1. HfSbTe4 [C2/m]: r2SCAN+D3(BJ) average interlayer distance d 6.632 Å